{"compound": "Rh5GeB2", "space_group": "#71", "method": "r2SCAN", "states at the Fermi level per eV per atom of its element (Rh 4d)": 0.67, "states at the Fermi level per eV per atom of its element (Ge 4s)": 0.047, "states at the Fermi level per eV per atom of its element (Ge 4p)": 0.19, "states at the Fermi level per eV per atom of its element (B 2p)": 0.092}
{"compound": "Sr4GaBi4", "space_group": "P42/nmc", "method": "r2SCAN+rVV10", "mean interband ε2 from 800 to 2500 nm": 8.2}
{"compound": "IrSiSe", "space_group": "#14", "method": "r2SCAN", "field gradient Vzz (Si) [×10²¹ V/m²]": -7.29, "field gradient's asymmetry (Si)": 0.36, "field gradient Vzz (Se) [×10²¹ V/m²]": 4.75, "field gradient's asymmetry (Se)": 0.86}
{"compound": "NiIrSbO6", "space_group": "#102", "method": "r2SCAN+U", "field gradient Vzz (Ni) [×10²¹ V/m²]": -2.31, "quadrupole coupling size (Ni) [MHz]": 9.03, "highest NQR line (Ni) [MHz]": 4.53, "field gradient Vzz (Sb) [×10²¹ V/m²]": 8.45, "field gradient's asymmetry (Sb)": 0.28}
{"compound": "Mg-In-Ga compound Mg4In5Ga", "space_group": "#2", "system": "neutral indium vacancy (next to 1 Ga, 4 In and 7 Mg), supercell of 30 atoms", "method": "r2SCAN", "density of states within about 0.4 eV of the Fermi level [states/eV per atom]": 0.369}
{"compound": "La4Te3", "space_group": "I-43d", "method": "r2SCAN+rVV10", "electrons per atom (filled shells, Te 5p)": 4.2, "band centre from the Fermi level (filled shells, Te 5p) [eV]": -4.08}
{"compound": "Sc2Mg2Ir4B (scandium magnesium iridium boride)", "space_group": "#139", "method": "r2SCAN", "mean Bader basin volume (Sc) [Å³]": 10.0, "mean Bader basin volume (Mg) [Å³]": 5.1, "mean Bader basin volume (Ir) [Å³]": 24.6, "mean Bader basin volume (B) [Å³]": 7.8}
{"compound": "KPN2", "space_group": "Fd-3m", "method": "BLYP", "remark": "doubtful: it includes the strain energy of another functional's geometry", "energy of formation [eV/atom]": -0.42}
{"compound": "gold(III) chloride", "space_group": "#14", "system": "under uniaxial strain of -1.5% in the [100] direction", "method": "r2SCAN+D3(BJ)", "remark": "doubtful: the cells may differ in a second way, such as a distortion that only some of them made, so their differences needn't come from the stated change", "energy relative to the unstrained cell [meV/atom]": 0.351}
{"compound": "Fe3O2(PO4)2", "space_group": "#14", "method": "HSE06", "calculated band gap [eV]": 2.09}
{"compound": "SrZnHf2N4 (strontium zinc hafnium nitride)", "space_group": "#63", "method": "HSE06 + spin-orbit coupling", "undoped conductivity over relaxation time (900 K) [×10¹⁸ per Ω m s]": 0.00036}
{"compound": "MgZnO2 (magnesium zinc oxide)", "space_group": "#26", "method": "r2SCAN", "bulk over shear modulus": 2.96, "longitudinal sound speed [km/s]": 6.80, "transverse sound speed [km/s]": 3.28, "mean sound speed [km/s]": 3.69, "Debye temperature [K]": 482, "minimum lattice thermal conductivity [W/(m K)]": 1.4}